tetragonal ZnAt2 (space group I-42d) by LDA (remark: doubtful: it relaxed to a cell whose proportions differ from the given one's by over 8%) -> reciprocal of the direction-averaged inverse hole effective mass 0.352 m0, Hill-averaged shear modulus GH 8.53 GPa, polycrystalline Young's modulus (Hill) 21.50 GPa, stiffness matrix element C11 21.38 GPa, stiffness matrix element C12 7.39 GPa
C4F12P2 (space group P-1) by MS0 (remark: doubtful) -> reciprocal of the direction-averaged inverse hole effective mass 3.129 m0
triclinic ReSeTe (space group P-1) by LDA -> reciprocal of the direction-averaged inverse hole effective mass 0.560 m0
monoclinic BiBa2SbO5 (space group P21) by vdW-DF3-opt1 -> reciprocal of the direction-averaged inverse hole effective mass 1.872 m0
orthorhombic CdP2 (space group Pna21), biaxial ε∥ = +2%, (100) plane by r2SCAN -> reciprocal of the direction-averaged inverse hole effective mass 0.545 m0, energy difference ΔE with respect to the unstrained lattice 5.182 meV per atom, average in-plane stress (σxx + σyy)/2 (tensile > 0) 1.868 GPa
monoclinic Ga2Cu2Se2TeS (space group C2) by r2SCAN -> reciprocal of the direction-averaged inverse hole effective mass 0.254 m0, maximum zone-centre vibrational frequency of the computational cell 319.0 1/cm, mixing enthalpy with respect to I212121 CuGaSeTe and I212121 CuGaSeS 4.606 meV per atom
Li2ZnGeS2Se2 (space group C2) by MS-PBEl (remark: doubtful) -> reciprocal of the direction-averaged inverse hole effective mass 0.694 m0
monoclinic GeSi13 (space group Cm) by GFN1-xTB (tight binding) -> reciprocal of the direction-averaged inverse hole effective mass 0.286 m0
trigonal BiCdInBr6 (space group P312) by rev-vdW-DF2 -> reciprocal of the direction-averaged inverse hole effective mass 0.862 m0, maximum zone-centre vibrational frequency of the computational cell 144.5 1/cm
monoclinic PtSrP6 (space group C2/m) by sX-LDA (remark: doubtful) -> reciprocal of the direction-averaged inverse hole effective mass 0.367 m0
orthorhombic Al2LuN3 (space group Imm2) by r2SCAN+rVV10 -> reciprocal of the direction-averaged inverse hole effective mass 1.571 m0
tetragonal TlNa2PSe4 (space group I-42m) by r2SCAN (remark: doubtful) -> reciprocal of the direction-averaged inverse hole effective mass 1.625 m0
Pb2Cd6S7Se (space group P3m1) by TASK -> reciprocal of the direction-averaged inverse hole effective mass 0.525 m0
Al4B3P3As4 (space group R3m), +1.5% uniaxial strain along [0001], other dimensions held by PBEsol (remark: doubtful: the gap is so narrow that the bands may be inverted) -> reciprocal of the direction-averaged inverse hole effective mass 0.273 m0
trigonal Al2SrC2 (space group P-3m1) by PBEsol -> reciprocal of the direction-averaged inverse hole effective mass 0.446 m0, Hill-averaged shear modulus GH 105.3 GPa, polycrystalline Young's modulus (Hill) 245.1 GPa, stiffness matrix element C11 270.1 GPa, stiffness matrix element C12 51.41 GPa
rhombohedral MnB2GeO6 (space group R-3), FM ordering by PBEsol (remark: doubtful) -> reciprocal of the direction-averaged inverse hole effective mass 3.281 m0
monoclinic Ta2MgO6 (space group C2/m) by r2SCAN (remark: doubtful) -> reciprocal of the direction-averaged inverse hole effective mass 2.836 m0
Rb2PdSSe (space group Imm2) by r2SCAN (remark: doubtful) -> reciprocal of the direction-averaged inverse hole effective mass 1.211 m0
monoclinic Ge2SSe3 (space group Cm) by GLLB-SC (remark: doubtful) -> reciprocal of the direction-averaged inverse hole effective mass 0.654 m0
C2H8Cl2N4O2Zn (space group P-1) by rVV10 -> reciprocal of the direction-averaged inverse hole effective mass 4.909 m0
orthorhombic Hf2PbBaO6 (space group Pmm2) by PBEsol (remark: doubtful) -> reciprocal of the direction-averaged inverse hole effective mass 1.587 m0
monoclinic Mg3CdSe2STe (space group Cm) by HSE06 (remark: doubtful) -> reciprocal of the direction-averaged inverse hole effective mass 0.559 m0
tetragonal In2S2Te (space group I41md) by optPBE-vdW (remark: doubtful) -> reciprocal of the direction-averaged inverse hole effective mass 2.466 m0
triclinic Sn2Au4Ba2SeS5Te2 (space group P1) by vdW-DF -> reciprocal of the direction-averaged inverse hole effective mass 0.661 m0
Rb2Cu2STe (space group Amm2) by MGGAC (remark: doubtful) -> reciprocal of the direction-averaged inverse hole effective mass 0.725 m0
monoclinic C14H8S2 (space group P21/c) by PBEsol+D3(BJ) -> reciprocal of the direction-averaged inverse hole effective mass 2.708 m0
Rb2TeBr2Cl2I2 (space group C2/m), -3% uniaxial strain along [010] by PBEsol -> reciprocal of the direction-averaged inverse hole effective mass 1.087 m0, energy difference ΔE with respect to the unstrained lattice 1.125 meV per atom, uniaxial stress (tension positive) -0.295 GPa
tetragonal ZrCa2O2Se2 (space group I4/mmm) by PBEsol -> reciprocal of the direction-averaged inverse hole effective mass 0.369 m0, Hill-averaged shear modulus GH 54.96 GPa, polycrystalline Young's modulus (Hill) 135.5 GPa, stiffness matrix element C11 230.8 GPa, stiffness matrix element C12 71.72 GPa
YbIn2O4 (space group C2/m), +4.5% shear strain between [0001] and [1-100] by r2SCAN (remark: 4f levels left out) -> reciprocal of the direction-averaged inverse hole effective mass 1.692 m0, energy difference ΔE with respect to the unstrained lattice 3.059 meV per atom, shear stress τ 1.482 GPa
hexagonal Al2Sc2BaO7 (space group P63/m), under 4.5 GPa by r2SCAN -> reciprocal of the direction-averaged inverse hole effective mass 2.271 m0, Hill-averaged shear modulus GH 72.25 GPa, polycrystalline Young's modulus (Hill) 188.6 GPa, stiffness matrix element C11 257.4 GPa, stiffness matrix element C12 126.7 GPa
CsCl-type CsBr (space group Pm-3m) by vdW-DF2 (remark: doubtful) -> reciprocal of the direction-averaged inverse hole effective mass 1.422 m0
orthorhombic SnGeO4 (space group Cmmm), biaxial ε∥ = +2.4%, (100) plane by PBEsol -> reciprocal of the direction-averaged inverse hole effective mass 1.454 m0, energy difference ΔE with respect to the unstrained lattice 17.82 meV per atom, average in-plane stress (σxx + σyy)/2 (tensile > 0) 10.73 GPa